With r²SCAN, we obtain for ZnGeP₂ (zinc germanium phosphide) (Pmn2₁) a unit-cell volume (Z = 2) of 160.4 Å³.
With MACE-MPA-0 (machine-learned potential), we obtain for V₅MnFe₄ (P4/mmm) a unit cell volume (Z = 1) of 118.2 Å³.
Calculations on CsGdO₂ (P6₃/mmc) with r2SCANh yield a unit cell volume (8 atoms) of 152.1 Å³.
With rSCAN, we obtain for ScBa₂Cu₃O₇ (Pmmm) a volume of the conventional unit cell (Z = 1) of 165.5 Å³ and a volume per atom of 12.73 Å³.
With MACE-MPA-0 (machine-learned potential), we obtain for YBiO4 (I41/amd) a volume of the unit cell (24 atoms) of 389.4 Å³.
Calculations on CuGeTe (Pmn2₁) with optPBE-vdW yield a volume of the unit cell of 133.4 Å³ and a number of atoms in the cell of 6.
Calculations on BaAg₂SnS₂Se₂ (C2) with HSE06 yield a conventional cell volume (16 atoms) of 436.0 Å³ and a volume per atom of 27.25 Å³.
With r²SCAN, we obtain for Pt5GaAs (P4/mmm) a unit cell volume (Z = 1) of 110.2 Å³.
With PBEsol, we obtain for Pt₅Ga (C2/m) a unit-cell volume of 178.4 Å³ and a number of atoms in the cell of 12.
With r²SCAN, we obtain for AgCuF₃ (I4/mcm) a unit-cell volume of 250.0 Å³ and a number of atoms in the cell of 20.
With r2SCAN+rVV10, we obtain for NaB15 (Imma) a unit cell volume of 503.0 Å³ and a number of atoms in the cell of 64.
Calculations on HfPd₆In (P4/mmm) with r²SCAN yield a cell volume of 127.1 Å³ and a number of atoms in the cell of 8.
With SevenNet-0 (machine-learned potential), we obtain for Rb₄SnPtBr₁₂ (P3̄m1) a unit-cell volume (18 atoms) of 672.0 Å³ and a volume per atom of 37.33 Å³.
With r²SCAN, we obtain for ZrTi₃C₂ (P3̄m1) a conventional cell volume (12 atoms) of 172.4 Å³ and a volume per atom of 14.37 Å³.
With r²SCAN, we obtain for Y₂₀Al₁₉B₁₈ (P3̄m1) a unit cell volume (Z = 1) of 961.6 Å³.
With r²SCAN, we obtain for L12 TaCo₃ a unit-cell volume of 46.75 Å³, a number of atoms in the cell of 4 and a volume per atom of 11.69 Å³.
Calculations on Mg4S3Te (P3m1) with PBEsol yield a cell volume of 199.3 Å³ and a number of formula units Z of 1.
With PBEsol, we obtain for Y4Ir2AgAuC2 (I4/mmm) a cell volume V (Z = 2) of 375.7 Å³.
With PBE, we obtain for SnSiO₄ (P2₁) a unit cell volume of 224.8 Å³ and a number of atoms in the cell of 12.
With r²SCAN, we obtain for Li3Y2BiSe6 (C2/m) a unit-cell volume of 566.6 Å³ and a number of atoms in the cell of 24.
Calculations on SiGe₄C (Cm) with r²SCAN yield a unit-cell volume (Z = 4) of 454.1 Å³.
With BLYP, we obtain for HfZrV₄H₈ (I4̄) a unit-cell volume of 241.5 Å³ and a number of atoms in the cell of 28.
Calculations on Ni₇Pd₂ (P3̄1m) with r²SCAN yield a unit cell volume (9 atoms) of 105.4 Å³.
With r²SCAN, we obtain for HfTa₅C₅ (Cm) a volume of the unit cell (Z = 2) of 268.6 Å³.